First-principles data

Li4FeNbO6 (C2) by DFT-HSE06 => largest absolute integrated magnetization in any Fe atomic sphere 4.02 μ_B, largest absolute integrated magnetization in any O atomic sphere 0.12 μ_B